At the r2SCAN meta-GGA level, inverse Heusler Mn2NiGe shows a reflectance (450 nm) of 49 %, a reflectance (550 nm) of 45 %, a reflectance (633 nm) of 44 % and a reflectance (650 nm) of 44 %.

At the HSE06 hybrid DFT level, orthorhombic Pt2CoPdNi4Si4 (Amm2) shows a density of states within about 0.4 eV of the Fermi level of 0.212 states/eV per atom.

At the r2SCAN meta-GGA level, orthorhombic TaNiPt (Ama2) shows a quadrupole coupling size (Ni) of 11.0 MHz and a highest NQR line (Ni) of 5.52 MHz.

According to DFT (PBEsol), orthorhombic ScNb2Mo (Immm) has a lowest optical phonon at the zone centre (negative if imaginary) of 126.2 cm⁻¹, an electron-phonon coupling constant λ of 1.191 and an electrons' mean free path at 300 K of 1.888 nm.

At the r2SCAN meta-GGA level, cubic Sr2NiPtZn6 (Fm-3m) shows a states at the Fermi level of 0.31 per eV per atom.

At the r2SCAN meta-GGA level, a C49-TiSi2 contact on InP(110) shows an interface energy of 0.467 J/m².

At the DFT (PBEsol) level, orthorhombic Ag2Cu7 (Immm) shows a volume of 12.6 Å³/atom.

At the r²SCAN+rVV10 level, K2TcBr6 (Fm-3m) shows an electron effective mass of 1.60 m_e.

At the r2SCAN meta-GGA level, Pd2TiIn (Fm-3m) shows a formation energy of -0.62 eV/atom.

According to r2SCAN meta-GGA, tetragonal Ca2HgNAs (P4/mmm) (remark: without LO-TO splitting) has a highest zone-center phonon of 536 cm-1.

At the r2SCAN meta-GGA level, the (10-12) surface of NbP (P63/mmc) shows a surface energy of 1.95 J/m2.

According to r²SCAN+rVV10, P63/mcm Ti5Si3(0001) on I4/mcm CuAl2(110) has a work of separation of 3.33 J/m², a shortest distance across of 2.48 Å and a contact potential of -1.64 eV.

According to HSE06 hybrid DFT, rhombohedral Na2Ge(OH)6 (sodium hexahydroxogermanate) (R-3) has a calculated least direct gap of 6.27 eV and a calculated band gap with spin-orbit coupling of 6.26 eV.

According to r2SCAN meta-GGA, the (001) surface of NaAlSi (P4/nmm) has a work function of 2.13 eV.

According to DFT (PBEsol), tetragonal In2AsS (P4/mmm) has a resistivity at 300 K of a square wire 8 nm wide of 22.5 μΩ cm.

According to r2SCAN meta-GGA, Al with I in solid solution (500 K) has a free energy of segregation to grain boundaries of -1.792 eV, a segregation energy at the deepest site of -2.247 eV and a volume added per dissolved atom of 18.653 Å³.

According to r²SCAN+rVV10, Ir(001) on TiO2(101) (rutile structure) (remark: this method failed a lab check: a work of adhesion's change between two substrates) has a work of separation of 2.13 J/m², a work of adhesion (at most twice the metal's surface energy) of 2.13 J/m² and a contact angle of 114 degrees.

According to r2SCAN meta-GGA, Ni5Ge3 (C2/c) has a density of 8.77 g/cm³, an energy above competing phases of -2 meV/atom, a cohesive energy of 4.62 eV/atom and a states at Fermi level of 0.57 per eV per atom.

Experiment gives K2S3O6 (Pnma) a density of 2.32 g/cm³ (K5_1 type). At the r2SCAN meta-GGA level, orthorhombic K2S3O6 (potassium trithionate) (Pnma) shows an energy above hull of 41 meV/atom, a cohesive energy of 4.11 eV/atom and a density of 2.33 g/cm³.

At the r2SCAN meta-GGA level, the trigonal Ba6PtAg(11-20) surface (P-31c) (remark: perhaps lowered by a distortion) shows a surface energy of 0.35 J/m2.

At the GAM level, tetragonal ScCuS2 (P-42_1m) shows a formation energy of -0.91 eV/atom.

According to r²SCAN + spin-orbit coupling, rhombohedral Y2MnAl3 (R-3m) has a magnetic anisotropy constant of -0.19 MJ/m³, a magnetic anisotropy energy of -0.15 meV per magnetic atom and a spin magnetisation of 0.35 T.

According to r2SCAN meta-GGA, cubic Ba2YPtO6 (Fm-3m) has a permittivity at 633 nm (ε1) of 3.1 and a permittivity at 633 nm (ε2) of 1.2.

According to r2SCAN meta-GGA, tetragonal ScNi2Zn (I4/mmm) has a unscreened plasma energy of free electrons of 6.15 eV, a lowest plasmon of 6.41 eV, a plasmonic quality −ε1/ε2 at 633 nm of 0.31, a sunlight absorbed by an opaque piece of 37 %, a daylight through a 10 nm film of 33 % and a mean interband ε2 from 800 to 2500 nm of 19.